Computed values

Q: What does r2SCAN+U+rVV10 give for Mn5Ca3Cl16 (Cm, monoclinic)?
A: The volume is 24.8 Å3/atom.